Simulation summary

Ba2Cu2ZrS5 (C2/m) was studied in DFT-r2SCAN, where its V/N equals 22 Å³ per atom.

Within DFT-r2SCAN, Be2RbAsH2 (Cmcm) is found to have a V/N of 17 Å³ per atom.